Computed values

Sn3N4 (Pnma, no. 62) by DFT (PBEsol) (remark: doubtful) -> reciprocal of the direction-averaged inverse hole effective mass 0.913 m_e
MnHfGe (I4/mmm, no. 139) by DFT (r2SCAN) -> average net Bader charge per Hf atom 1.42 e, average net Bader charge per Mn atom 0.22 e, average net Bader charge per Ge atom -1.64 e
RbAt (Fm-3m, no. 225) by r2SCAN+rVV10 -> average volume per atom 52.1 Å3/atom
GaZn2CuSe4 (R3m, no. 160), neutral Cu-site vacancy, 32-atom supercell, referenced to the pure elements by DFT (r2SCAN) -> formation energy 0.56 eV
Zn3Hg2SSe4 (R3m, no. 160) by r2SCAN0 -> calculated Eg 1.81 eV
Rh4SrSb2 (P4_2/mnm, no. 136) by DFT (r2SCAN) -> bulk modulus 140 GPa
PtInSn (F-43m) by r2SCAN+rVV10 -> ρ_calc 10.86 g/cm3, decomposition energy ΔEd (compound minus competing phases) -8 meV per atom, cohesive energy (E_coh) 4.64 eV atom⁻¹, DOS at EF 0.30 per eV per atom
Y6Sb2TeSe3 (C2/m) by r2SCAN+rVV10 -> per-atom electron population of the occupied Y(4d) states 2.1, per-atom electron population of the occupied Sb(5s) states 1.5, antimony 5s band centre (filled states only, Fermi level at zero) -9.98 eV, per-atom electron population of the occupied Sb(5p) states 3.9, antimony 5p band centre (filled states only, Fermi level at zero) -3.00 eV, per-atom electron population of the occupied Te(5s) states 1.6
Fe2KAs2 (I4/mmm, no. 139) by DFT (r2SCAN) -> stiffness matrix element C11 75.8 GPa, stiffness matrix element C12 21.5 GPa, stiffness matrix element C13 21.6 GPa, stiffness matrix element C33 50.0 GPa, stiffness matrix element C44 19.0 GPa, stiffness matrix element C66 35.5 GPa
YNiPdGe2 (I-4m2) by DFT (r2SCAN) -> Vzz(Pd) 1.76 ×10²¹ V/m², ηQ(Pd) 0.00, Pd quadrupolar coupling magnitude 28.0 MHz, highest zero-field quadrupole resonance frequency of the Pd nuclei 8.41 MHz, Vzz(Ge) 5.84 ×10²¹ V/m², ηQ(Ge) 0.11
Al5Pt2Ba (Immm, no. 71) by DFT (r2SCAN) -> intrinsic resistivity at 300 K 28.0 uOhm cm
Cu2NaRbSe2 (P-3m1, no. 164) by WC (remark: doubtful: the gap is so narrow that the bands may be inverted) -> conduction-band effective mass 0.05 m_e
MgMn2O4 (Cc) by r2SCAN+U -> average net Bader charge per Mg atom 1.75 e, average net Bader charge per Mn atom 1.79 e, average net Bader charge per O atom -1.33 e
PtV5 (C2/m, no. 12) by PET-MAD-S 1.6 (machine-learned potential) -> E_form -0.30 eV atom⁻¹
IrZr3Sc3Te2 (P-62m, no. 189) by DFT (r2SCAN) -> worst-axis resistivity scaling figure of merit ρ0 × λ 50.1 ×10⁻¹⁶ Ω m²
ZnIrTa (Cmcm, no. 63) by DFT (r2SCAN) -> unscreened intraband plasma energy 4.36 eV, minimum Drude plasma frequency over polarization directions 4.09 eV, energy of the lowest-lying plasmon 18.04 eV, solar absorptivity of the opaque material 48 %, luminous transmittance T_lum for a 10 nm thin film 25 %, hyperbolic bandwidth 0.00 eV